Computed values

Na2CaPuBr8 (P2/m) | r2SCAN+U | formation energy -1.81 eV per atom
cubic Tm2(CO3)3 (#199) | r²SCAN | formation energy -2.45 eV per atom
tetragonal VCu (#123) | r²SCAN | formation energy 0.13 eV per atom
KAgMnBr6 (P312) | r2SCAN+U+rVV10 | formation energy -0.89 eV per atom
orthorhombic NbOF3 (niobium oxide trifluoride) (#44) | r2SCAN+rVV10 | formation energy -3.22 eV per atom
orthorhombic AgCuSn (#44) | PET-OMat-S (machine-learned potential) | formation energy 0.08 eV per atom
cubic InP (indium monophosphide) (#221) | HSE (remark: doubtful: it includes the strain energy of another functional's geometry) | formation energy 0.44 eV per atom; vs experiment: InP (F-43m): formation enthalpy -88.7 kJ/mol (298 K)
Ti3Mo (Cmcm) | WC (remark: doubtful: it includes the strain energy of another functional's geometry) | formation energy -0.05 eV per atom